First-principles data

According to MACE-MPA-0 (machine-learned potential), Pt6Si2Ge (space group P-6) has a unit cell volume (9 atoms) of 135.9 Å³.
According to BEEF-vdW, Hf6NiAl2 (space group P-62m) has a cell volume V of 176.8 Å³, a number of formula units Z of 1 and a volume per atom of 19.64 Å³.
At the PBEsol level, ZnNi2Pd (space group P4/mmm) shows a volume of the unit cell of 48.34 Å³ and a number of formula units Z of 1.
According to PBE, Al5Cu5Ta6Si2 (space group C2/m) has a unit cell volume of 519.8 Å³ and a number of atoms in the cell of 36.
At the PET-MAD-S 1.6 (machine-learned potential) level, antifluorite Mg2Si shows a unit cell volume of 253.6 Å³, a number of atoms in the cell of 12 and a volume per atom of 21.14 Å³.
According to mBEEF, bromellite (BeO) has a volume of the unit cell (Z = 2) of 27.44 Å³.
At the PBE level, GeZrO3 (space group Pm-3m) shows a cell volume (Z = 1) of 69.90 Å³ and a volume per atom of 13.98 Å³.
At the r2SCAN level, WMo2Si3C6 (space group P3m1) shows a unit cell volume (Z = 1) of 138.3 Å³.
At the r2SCAN+D4 level, Lu4SO7 (space group Cm) shows a conventional cell volume of 317.9 Å³ and a number of atoms in the cell of 24.
According to r2SCAN, RhZr6S2 (space group Pnnm) has a unit-cell volume of 700.6 Å³ and a number of atoms in the cell of 36.
According to LAK, ordered Sr0.5Ca0.5TiO3 (space group Cmcm) has a unit cell volume of 474.6 Å³, a number of atoms in the cell of 40 and a volume per atom of 11.87 Å³.
According to r2SCAN+rVV10, HgSb (space group Pbca) has a unit cell volume of 468.6 Å³ and a number of atoms in the cell of 16.
At the PBE level, B2 RuHf shows a unit cell volume of 34.17 Å³, a number of formula units Z of 1 and a volume per atom of 17.09 Å³.
According to r2SCAN, NiCaSb (space group Pnma) has a conventional cell volume (Z = 4) of 247.2 Å³.
At the r2SCAN+rVV10 level, Zr3Te2 (space group I4/mmm) shows a volume of the unit cell (10 atoms) of 256.1 Å³.
According to MACE-MPA-0 (machine-learned potential), YPtBi (space group F-43m) has a conventional cell volume of 305.8 Å³ and a number of atoms in the cell of 12.